Computed values

Crystal & Space group & Method & Unit cell volume (Z = 2) [Å³] \\
\hline
MnFeCo3Ni3 & C2/m & SevenNet-0 (machine-learned potential) & 177.1 \\